{"compound": "SbPOCl8", "space_group": "Pnma, orthorhombic", "method": "rev-vdW-DF2", "cell volume [Å³]": 1165, "number of formula units Z": 4}
{"compound": "CuSiO2F2", "space_group": "P21/m", "method": "r2SCAN+rVV10", "cell volume V [Å³]": 148.8, "number of atoms in the cell": 12}
{"compound": "FeGa2Se4", "space_group": "P-42c", "method": "r2SCAN+rVV10", "unit cell volume (Z = 2) [Å³]": 335.2}
{"compound": "Sn5C3", "space_group": "P-43m", "method": "DFT (PBEsol)", "conventional cell volume (Z = 1) [Å³]": 160.3}
{"compound": "Sr2N2H", "space_group": "C2/c, monoclinic", "method": "HSE06 hybrid DFT", "cell volume [Å³]": 357.9, "number of formula units Z": 4, "volume per atom [Å³]": 17.89}
{"compound": "Zn3Sn3Se4Te2", "space_group": "C2/m", "method": "r2SCAN meta-GGA", "unit cell volume [Å³]": 605.3, "number of atoms in the cell": 24}
{"compound": "Hf-W compound HfW", "space_group": "Fd-3m, cubic", "method": "SCAN+rVV10", "unit-cell volume [Å³]": 280.7, "number of atoms in the cell": 16}
{"compound": "sodium lanthanum arsenide Na3LaAs2", "space_group": "P-3m1, trigonal", "method": "r2SCAN+D3(BJ)", "unit cell volume [Å³]": 140.6, "number of formula units Z": 1}
{"compound": "MgPdCu2AuBi", "space_group": "Cm, monoclinic", "method": "DFT (PBEsol)", "unit-cell volume [Å³]": 200.5, "number of atoms in the cell": 12}
{"compound": "TaSiC2", "space_group": "P63mc, hexagonal", "method": "MACE-MPA-0 (machine-learned potential)", "cell volume (Z = 2) [Å³]": 99.78}
{"compound": "lead cadmium telluride Pb6CdTe7", "space_group": "I4/mmm, tetragonal", "method": "HSE06 hybrid DFT", "unit cell volume [Å³]": 944.5, "number of atoms in the cell": 28}
{"compound": "Mo", "space_group": "Im-3m", "method": "EAM (force field)", "cell volume (2 atoms) [Å³]": 31.26, "volume per atom [Å³]": 15.63}
{"compound": "barium ruthenium cadmium oxide Ba2RuCdO6", "space_group": "Fm-3m, cubic", "method": "MACE-MPA-0 (machine-learned potential)", "unit cell volume (Z = 4) [Å³]": 599.9, "volume per atom [Å³]": 15.00}
{"compound": "C14H20CuF12N2O2", "space_group": "P2/c, monoclinic", "method": "rVV10", "unit-cell volume [Å³]": 971.3, "number of formula units Z": 2}
{"compound": "ScZn2S3F", "space_group": "P-6m2, hexagonal", "method": "optB88-vdW", "volume of the conventional unit cell (7 atoms) [Å³]": 111.7}
{"compound": "ZrRhAu", "space_group": "I4mm", "method": "PET-OMAD-S (machine-learned potential)", "cell volume (6 atoms) [Å³]": 102.8, "volume per atom [Å³]": 17.13}
{"compound": "ordered GdInSe2.5S0.5", "space_group": "Cm, monoclinic", "method": "rVV10", "unit cell volume (20 atoms) [Å³]": 586.1}
{"compound": "Mn3OF5", "space_group": "C2/m, monoclinic", "method": "r2SCAN+U", "unit cell volume [Å³]": 449.6, "number of formula units Z": 4}
{"compound": "MgSeO3", "space_group": "Pnma", "method": "r2SCAN+rVV10", "unit cell volume (20 atoms) [Å³]": 224.4}
{"compound": "potassium thulium scandium selenide K3Tm2ScSe6", "space_group": "C2/m, monoclinic", "method": "r2SCAN+rVV10", "conventional cell volume (Z = 2) [Å³]": 647.8, "volume per atom [Å³]": 26.99}
{"compound": "Pr2OBr2", "space_group": "P-4m2", "method": "rev-vdW-DF2", "volume of the conventional unit cell [Å³]": 119.6, "number of atoms in the cell": 5, "volume per atom [Å³]": 23.92}
{"compound": "CrTiCN", "space_group": "R3m, rhombohedral", "method": "PET-OMat-S (machine-learned potential)", "remark": "not the ground state", "unit cell volume (hexagonal axes) [Å³]": 112.8, "number of formula units Z": 3}
{"compound": "silver thallium selenide AgTlSe2", "space_group": "I-4m2, tetragonal", "method": "r2SCAN+rVV10", "cell volume (Z = 2) [Å³]": 197.1, "volume per atom [Å³]": 24.64}
{"compound": "Ti-Nb-Ru-Al compound TiNb2Ru4Al", "space_group": "R-3m, rhombohedral", "method": "SevenNet-0 (machine-learned potential)", "unit-cell volume (hexagonal axes) [Å³]": 363.7, "number of atoms in the cell": 24, "volume per atom [Å³]": 15.15}
{"compound": "CoPd", "space_group": "Pmma", "method": "DFT (PBEsol)", "conventional cell volume [Å³]": 50.70, "number of formula units Z": 2}
{"compound": "vanadium silicide V5Si", "space_group": "R-3m, rhombohedral", "method": "SevenNet-0 (machine-learned potential)", "cell volume (hexagonal axes, 18 atoms) [Å³]": 239.9}
{"compound": "Cd2SSe", "space_group": "R3m, rhombohedral", "method": "r2SCAN meta-GGA", "conventional cell volume (hexagonal axes) [Å³]": 323.7, "number of formula units Z": 3}
{"compound": "ordered CsBr0.5I0.5", "space_group": "P4/mmm, tetragonal", "method": "DFT (PBE)", "cell volume [Å³]": 224.2, "number of atoms in the cell": 4}
{"compound": "Na4K2I5Cl", "space_group": "C2/m", "method": "r2SCAN meta-GGA", "conventional cell volume (Z = 2) [Å³]": 842.6}
{"compound": "UAs2 (uranium diarsenide)", "space_group": "P4/nmm, tetragonal", "method": "PBE0", "conventional cell volume [Å³]": 132.2, "number of atoms in the cell": 6}
{"compound": "Sc-Mo-Ru compound Sc3MoRu4", "space_group": "P4/mmm, tetragonal", "method": "HSE12", "unit-cell volume [Å³]": 125.9, "number of formula units Z": 1}
{"compound": "Zr-Pd compound ZrPd3", "space_group": "Pm-3m, cubic", "method": "optB88-vdW", "volume of the unit cell (4 atoms) [Å³]": 65.26, "volume per atom [Å³]": 16.31}